Calculated properties

According to the Bethe-Salpeter equation (on r2SCAN's bands, from G0W0's gap), with any spin-orbit correction, BaNbO2N (P4mm) (gap: G0W0) has a first bright exciton energy with spin-orbit correction of 3.46 eV.